DFT results

r2SCAN run on Zr13Ti2 in P-1 finished: Zr–Ti nearest-neighbor distance = 2.82 Å, nearest-neighbour Zr–Zr distance = 2.89 Å
r2SCAN run on hexagonal Laves phase HfFe2 finished: nearest-neighbour Fe–Fe distance = 2.48 Å, Hf–Fe nearest-neighbor distance = 2.90 Å
r2SCAN+U+rVV10 run on CdNiCl4 in C2/m finished: Ni–Cl nearest-neighbor distance = 2.42 Å, Cd–Cl nearest-neighbor distance = 2.61 Å
r2SCAN+U run on KCrO2 in P63/mmc finished: Cr–O nearest-neighbor distance = 2.04 Å, K–O nearest-neighbor distance = 2.63 Å
r2SCAN+rVV10 run on RbNpS2 in R-3m finished: Np–S nearest-neighbor distance = 2.84 Å, Rb–S nearest-neighbor distance = 3.33 Å
r2SCAN run on SrRuIn4 in Cmcm finished: Ru–In nearest-neighbor distance = 2.66 Å, nearest-neighbour In–In distance = 2.98 Å, Sr–In nearest-neighbor distance = 3.38 Å
r2SCAN run on YRh6P4 in P-6 finished: Rh–P nearest-neighbor distance = 2.27 Å, Y–P nearest-neighbor distance = 2.92 Å
r2SCAN+rVV10 run on Ag2In2SeS3 in C2 finished: In–S nearest-neighbor distance = 2.48 Å, Ag–S nearest-neighbor distance = 2.52 Å, In–Se nearest-neighbor distance = 2.58 Å
r2SCAN run on Mn2GaAl in P4/mmm finished: Mn–Al nearest-neighbor distance = 2.68 Å, Mn–Ga nearest-neighbor distance = 2.68 Å
r2SCAN+U run on SrMg2NiF8 in Cmmm finished: Mg–F nearest-neighbor distance = 1.95 Å, Ni–F nearest-neighbor distance = 2.00 Å, Sr–F nearest-neighbor distance = 2.33 Å
r2SCAN run on RbNpO4 in P21/c finished: Np–O nearest-neighbor distance = 1.83 Å, Rb–O nearest-neighbor distance = 2.81 Å
r2SCAN run on RbNa2NiO2 in I4/mmm finished: Ni–O nearest-neighbor distance = 1.76 Å, Na–O nearest-neighbor distance = 2.39 Å, Rb–O nearest-neighbor distance = 2.97 Å
r2SCAN run on CaLaZnIn in F-43m finished: Ca–In nearest-neighbor distance = 3.31 Å, Ca–Zn nearest-neighbor distance = 3.31 Å, La–Zn nearest-neighbor distance = 3.31 Å
r2SCAN+rVV10 run on Ra2OBrF in P3m1 finished: Ra–O nearest-neighbor distance = 2.52 Å, Ra–F nearest-neighbor distance = 2.65 Å, Ra–Br nearest-neighbor distance = 3.47 Å
r2SCAN run on ErPaN2Se in I4mm finished: Pa–N nearest-neighbor distance = 2.17 Å, Er–N nearest-neighbor distance = 2.26 Å, Er–Se nearest-neighbor distance = 3.33 Å
r2SCAN run on CaCoIn5 in P4/mmm finished: Co–In nearest-neighbor distance = 2.71 Å, Ca–In nearest-neighbor distance = 3.24 Å